Simulation summary

Q: What does r2SCAN give for the GaSc3N(111) surface [Pm-3m] (top layer a half layer of N, then Sc3Ga)?
A: The work function is 4.26 eV.

Task: estimate the r2SCAN+rVV10 result for amorphous arsenic-selenium (41 at.% As and 59 at.% Se) (remark: a learned potential made the glass).
Answer: electronic dielectric constant 8.51 and static dielectric constant 12.7

Task: estimate the r2SCAN result for PtRhLaP2 [P4/nmm].
Answer: states at the Fermi level per eV per atom of its element (La 5d) 0.30, states at the Fermi level per eV per atom of its element (La 4f) 0.073, states at the Fermi level per eV per atom of its element (Rh 4d) 0.54, states at the Fermi level per eV per atom of its element (Pt 5d) 0.23 and states at the Fermi level per eV per atom of its element (P 3p) 0.27

Task: estimate the r2SCAN+rVV10 result for the Mo(111)/1L SnS2 contact (remark: the sheet didn't stay whole).
Answer: unrelaxed work of separation 8.101 J/m², spacing 0.935 Å, work function of the contact 4.134 eV and change of vacuum level on adding the sheet 1.794 eV